Simulation summary

C7H11NO3S (Cc) | r2SCAN+rVV10 | valence-band hole effective mass at an angle of 4° to c 3.0 m₀ | m$_h$* (4° from a*) 5.9 m₀
tetragonal UCs2S4 (I4/mmm) | r2SCAN+rVV10 | basal-plane hole effective mass 1.1 m₀ | hole effective mass along the c axis 3.8 m₀
orthorhombic LiAgPuO$_4$ (Imma, No. 74) | DFT-r2SCAN | hole effective mass along the b axis 2.2 m₀ | hole effective mass along the c axis 5.5 m₀ | effective hole mass parallel to a 6.5 m₀
monoclinic Mg$_2$CrSbO$_6$ (P2$_1$/m, No. 11) | r2SCAN+U | hole effective mass along the b axis 1.6 m₀ | valence-band hole effective mass at an angle of 2° to c 7.9 m₀ | m$_h$* (2° from a*) 24 m₀
rhombohedral Cs$_3$PbIn$_3$Br$_8$ (R-3m, No. 166) | r2SCAN+rVV10 | basal-plane hole effective mass 2.0 m₀ | hole effective mass along the c axis 3.5 m₀
triclinic RbBrCl$_3$ (P1, No. 1) | r2SCAN+rVV10 | m$_h$* (5° from a*) 1.3 m₀ | hole effective mass at 4° from the b axis 15 m₀
triclinic C$_{12}$H$_{15}$N$_5$O$_8$ (P-1, No. 2) | r2SCAN+rVV10 | hole effective mass at 5° from the b axis 4.1 m₀ | hole effective mass at 9° from the a axis 11 m₀
tetragonal CaPb$_3$Cl$_4$F$_4$ (P4mm, No. 99) | DFT-r2SCAN | basal-plane hole effective mass 0.85 m₀
monoclinic AgGaTe$_2$ (silver gallium telluride) (P2$_1$/c, No. 14) | r2SCAN+rVV10 | hole effective mass along the b axis 0.91 m₀ | effective mass of holes at 11° to the ab-plane normal 0.99 m₀ | hole effective mass at 11° from the a axis 1.9 m₀
orthorhombic Rb$_8$As$_2$Te (Immm, No. 71) | r2SCAN+rVV10 | effective hole mass parallel to a 2.1 m₀ | hole effective mass along the b axis 4.4 m₀ | hole effective mass along the c axis 6.1 m₀
orthorhombic Ba$_3$MgGeN$_4$ (Pnna, No. 52) | DFT-r2SCAN | hole effective mass along the c axis 0.87 m₀ | effective hole mass parallel to a 1.6 m₀ | hole effective mass along the b axis 8.6 m₀
Cs3Ce2YS6 (C2/m) | r2SCAN+rVV10 | hole effective mass along the b axis 40 m₀ | effective hole mass parallel to a 40 m₀